* Co2RhIr (P4mm, tetragonal): r²SCAN field gradient's asymmetry (Rh) 0.00
* YMg2Pd4In (R-3m): r²SCAN colour CIELAB (L*) 80, colour CIELAB (a*) 3, colour CIELAB (b*) 15, colour CIELAB (C*) 16
* hexagonal PdTe(10-10) deposited on cubic CrN(100): r2SCAN+rVV10 (remark: this method failed a lab check: work of separation) work of separation 0.78 J/m²
* Pd5Ge (R32, rhombohedral), lattice parameters set to Pd5Sn values: HSE calculated band gap 0.00 eV
* Cs5Nb2S4Cl9 (Immm, orthorhombic), sulfur vacancy defect: HSE transition level above valence band (0/-1) 2.32 eV, transition level below conduction band (0/-1) 0.37 eV
* CaRh4Sn6 (I-42m, tetragonal): r²SCAN nearest neighbours (Rh–Sn) 2.58 Å, nearest neighbours (Ca–Rh) 3.23 Å
* TiSnBi (Fddd, orthorhombic): r²SCAN colour CIELAB (L*) 79, colour CIELAB (a*) 3, colour CIELAB (b*) 1, colour CIELAB (C*) 3
* La2Y2Si2O (I4/mmm, tetragonal): r²SCAN electrons per atom (filled shells, Si 3p) 3.2, band centre from the Fermi level (filled shells, Si 3p) -2.00 eV, electrons per atom (filled shells, O 2p) 4.8, band centre from the Fermi level (filled shells, O 2p) -6.04 eV